First-principles data

RPBE predicts that the (10$\bar{1}$4) surface of manganese iron silicide (Mn$_2$Fe$_7$Si$_3$) in P3m1 has a RPBE molecular adsorption energy of N$_2$ of -0.36 eV.